Simulation summary

r²SCAN with HSE06 band edges gives W vacancy in double perovskite Ba2MgWO6 (Fm-3m) a transition level above valence band (-5/-6) of 2.91 eV and a transition level below conduction band (-5/-6) of 1.41 eV.
HSE06 gives the Bi_{P} defect in ZnSiPAs (I212121, no. 24) (1 of 8 replaced) a theoretical widest gap near the Fermi level of 1.623 eV and a theoretical gap between filled and empty levels of 1.623 eV.
r²SCAN gives double perovskite barium erbium niobate (remark: 4f levels left out) an energy above hull of 0.0 meV/atom and a density of 7.02 g/cm³.
vdW-DF-cx predicts that the (001) facet of ScNi8P2 (C2/m, no. 12) (6.7 Å thick film) has a work function of 4.5 eV.